Simulation summary

At the DFT-r2SCAN level, Lu4S3O4 [No. 38] shows a cell volume V of 352.2 Å³ and a number of atoms in the cell of 22.
According to DFT-r2SCAN, UCoSb2 [No. 139] has a cell volume V (16 atoms) of 356.8 Å³.